First-principles data

Calculations on CuO4Y2 (space group I4/mmm, No. 139) with PBEsol yield a single-crystal elastic constant C33 of 258.6 GPa, a single-crystal elastic constant C44 of 29.64 GPa, a Poisson's ratio (Hill) of 0.320, a polycrystalline P-wave velocity of 6.407 km/s, a speed of sound (shear waves, polycrystal) of 3.296 km/s and a Debye temperature (elastic) of 479.1 K.